First-principles data

formula & symmetry & system & method & result \\
\hline
LaBi(BO3)2 & P1 & - & HSE06 & calculated direct band gap 5.21 eV \\
sodium hafnium fluoride (NaHfF5) & C2/c & - & HSE06 & calculated direct band gap 9.07 eV \\
NbO2I & P21/m & - & HSE06+D3 & calculated direct band gap 2.03 eV; density 5.64 g/cm³; formation energy ΔEcp relative to the most competing phases -32 meV per atom \\
indium tin chloride (InSn2Cl5) & Aea2 & - & HSE06 & calculated direct band gap 3.50 eV; calculated Eg (with SOC) 3.32 eV \\
Rb2SnSb2 & Ibam & - & HSE06 & calculated direct band gap 1.27 eV \\
Be3B2O6 & C2 & - & HSE06 & calculated direct band gap 8.32 eV \\
rubidium copper phosphide (RbCu2P) & R-3m & - & HSE06 & calculated direct band gap 2.39 eV; density 3.68 g/cm³; formation energy ΔEcp relative to the most competing phases -5 meV per atom \\
S & P3121 & no spin & PBE & calculated direct band gap 2.54 eV \\
Tl2SrXeS2 & R-3m & - & HSE06 & calculated direct band gap 2.88 eV \\
strontium rhodium niobium oxide (Sr2RhNbO6) & P21/m & - & HSE06 & calculated direct band gap 2.30 eV \\
antimonyl bromide (SbOBr) & Ama2 & - & HSE06 & calculated direct band gap 2.85 eV \\
Re3NCl6 & P-1 & - & r²SCAN+rVV10 & calculated direct band gap 1.88 eV \\